Calculated properties

r2SCAN+rVV10 gives CsAuTe2 (P4/mbm) a magnetic moment of 0.00 μB per formula unit. r2SCAN-L gives C4H12Cl2CuN20 (P4nc) a net magnetic moment of 1.00 μB/formula unit.